Computed values

r2SCAN gives SrIrAl₄ (No. 63) a color coordinate L* of 81, a redness (a*) of 4, a b* (CIELAB color) of 4 and a CIELAB chroma C* of 5.
r2SCAN gives Hf₂ZrFe₄Si₄ (No. 71) (remark: metallic, and in good metals electrons carry most of the heat) a ratio of bulk to shear moduli (K/G) of 1.51, a longitudinal wave speed cL of 5.97 km/s, a sound velocity vT (shear mode) of 3.54 km/s, a mean sound speed of 3.92 km/s, a Debye temperature of 478 K and a κph,min of 1.2 W m⁻¹ K⁻¹.